Computed values

* Ca2IrCu3Ge4 (space group P-4m2, No. 115): r2SCAN shear modulus G 32.7 GPa, Young's modulus of elasticity 88.3 GPa, Poisson coefficient 0.35, crystallographic density D_x 7.19 g/cc, hydrostatic bulk modulus 97.4 GPa
* CsK2Ho(PO4)2 (space group P-3m1, No. 164), vacant Cs site: r²SCAN with HSE06 band edges (remark: further charges may be stable; 4f levels left out) transition level ε(0/-1) measured from the VBM 1.57 eV, transition level ε(0/-1) measured down from the CBM 5.23 eV
* As2P (space group C2/m, No. 12): r²SCAN+rVV10 C11 29.6 GPa, C12 7.1 GPa, C13 5.9 GPa, C22 136 GPa, C23 23.9 GPa, C33 34.6 GPa
* La5Si3N9(110) surface (space group Cmce, No. 64), top layer a half layer of La4N4, then La: r2SCAN onset of empty surface states below the bulk CB edge 0.83 eV, direction-averaged surface stress (tensile positive) -0.6 N/m
* Sr2AuAl4Si3 (space group P-4m2, No. 115): r2SCAN calculated band-gap energy 0.00 eV
* Pd4Sb (space group I4/m, No. 87): r2SCAN calculated band-gap energy 0.00 eV
* BaLaGaO4 (space group P212121, No. 19): r2SCAN largest electro-optic tensor element r_ij 0.97 pm/V, maximum electro-optic figure of merit n³r 7.85 pm/V, largest n³r divided by the dielectric constant along the field 0.37 pm/V
* SrFe2OS2 (space group Pmmn, No. 59): Boltzmann equation in r²SCAN coherence fraction κ_C/(κ_P + κ_C) at 300 K from r2SCAN BTE calculations 3.27 %, mean phonon Γ/ω (r2SCAN, 300 K) 2.0 %
* Zr2ZnC (space group R-3m): r2SCAN basal-plane resistivity due to electron-phonon scattering at 300 K 20.55 micro-ohm cm, phonon-limited resistivity along the c axis at 300 K 41.93 micro-ohm cm, total EPC strength λ 0.302, electron MFP at 300 K 7.853 nm
* Ba2Pt3RhO12 (space group R-3m, No. 166): r2SCAN C11 206 GPa, C12 91.0 GPa, C13 90.9 GPa, C33 220 GPa, C44 60.0 GPa, C14 -6.2 GPa
* MgCo4Ga5 (space group P4/mmm, No. 123): r2SCAN minimum Co–Ga interatomic distance 2.47 Å, Mg–Mg nearest-neighbor distance 2.88 Å
* Ga2Al2AsSb3 (space group Cm, No. 8): r2SCAN lowest q = 0 optical phonon frequency ν_opt (minus sign if imaginary) 51.21 1/cm
* V6Cu3Ag (space group Amm2): LDA electronic density of states near the Fermi level (within about 0.4 eV) 0.809 states/eV per atom
* Sc2TiRh5B2 (space group P4/mbm): r2SCAN bulk elastic modulus 215 GPa
* ordered Sc0.5Al0.5N (space group P4/mmm, No. 123): r2SCAN lowest q = 0 optical phonon frequency ν_opt (minus sign if imaginary) 146.4 1/cm
* CsAgIrCl6 (space group P312): r²SCAN+rVV10 local magnetic moment on Ag 0.18 μ_B, local magnetic moment on Ir 0.34 μ_B, local magnetic moment on Cl 0.05 μ_B